[DD-r2SCANH] SiH₃I (#31), under 1.5 GPa pressure: calculated smallest valence-to-conduction band gap at the same k-point = 5.348 eV